DFT results

Calculations on hexagonal WC (P-6m2) with PBEsol yield an entropy at 298.15 K of 31.54 J/(mol K). When it is measured, the standard entropy is 32.38 J/(mol K) (298 K).

With PBEsol, we obtain for alpha-tantalum hemicarbide (Ta2C) an entropy at 298.15 K of 72.18 J/(mol K). When it is measured, the standard entropy is 83.7 J/(mol K) (hexagonal, 298 K).

Calculations on sodium indate (NaInO2) (R-3m, #166) with PBEsol yield an entropy at 298.15 K of 88.16 J/(mol K).

Calculations on ordered Hg₀.₅Zn₀.₅S (P3m1, #156) with PET-OMAD-S (machine-learned potential) yield an entropy at 298.15 K of 74.14 J/(mol K).

With PBEsol, we obtain for Al2AsP (R-3m) an entropy at 298.15 K of 118.12 J/(mol K).

With PBEsol, we obtain for Al₃Ag (P4/mmm, #123) an entropy at 298.15 K of 127.00 J/(mol K).

With PET-OMAD-S (machine-learned potential), we obtain for B₂NP (P-4m2, #115) an entropy at 298.15 K of 32.008 J/(mol K).

Calculations on α-magnesium bismuthide (Mg3Bi2) with PBEsol yield an entropy at 298.15 K of 209.30 J/(mol K). In the lab, it shows a standard entropy of 191.9 J/(mol K) (298 K).

Calculations on Hf₂TiC₂N (P-3m1, #164) with PET-OMAD-S (machine-learned potential) yield an entropy at 298.15 K of 107.16 J/(mol K).

Calculations on anatase-type tin dioxide (SnO2) with PET-OMAD-S (machine-learned potential) yield an entropy at 298.15 K of 59.25 J/(mol K). Experiment gives SnO2 (tetragonal, P42/mnm) a standard entropy of 49 J/(mol K) (298.15 K).

With PET-OMAD-S (machine-learned potential), we obtain for ordered Ga₀.₅In₀.₅P (P3m1, #156) an entropy at 298.15 K of 60.46 J/(mol K).

With PET-OMAD-S (machine-learned potential), we obtain for ordered Ga₀.₇₅Al₀.₂₅Sb (R3m, #160) an entropy at 298.15 K of 74.76 J/(mol K).

Calculations on Rb₂PtC₂ (P-3m1, #164) with PBEsol yield an entropy at 298.15 K of 187.10 J/(mol K).

With PBEsol, we obtain for Pb₂MgS₂Se (P-3m1, #164) an entropy at 298.15 K of 246.54 J/(mol K).

Calculations on LaHg₂ (P6/mmm, #191) with PBEsol yield an entropy at 298.15 K of 159.09 J/(mol K).

Calculations on wurtzite gallium antimonide (GaSb) with PET-OMAD-S (machine-learned potential) yield an entropy at 298.15 K of 79.10 J/(mol K). In experiments on GaSb (F-43m), the standard entropy is 76.1 J/(mol K) (298 K).